Simulation summary

Bi2SSeTe (R3m) by PBE+D3(BJ) -> unit cell volume (hexagonal axes, Z = 3) 430.1 Å³, volume per atom 28.67 Å³
strontium metavanadate (SrV$_2$O$_6$) (P-31m) by r²SCAN -> unit cell volume 114.2 Å³, number of formula units Z 1
TiTaW2 (Pmmm) by LDA -> unit cell volume 62.99 Å³, number of formula units Z 1
Fe$_2$Mn$_3$Pt$_3$ (P4mm) by PBEsol (remark: doubtful) -> unit cell volume (Z = 1) 100.6 Å³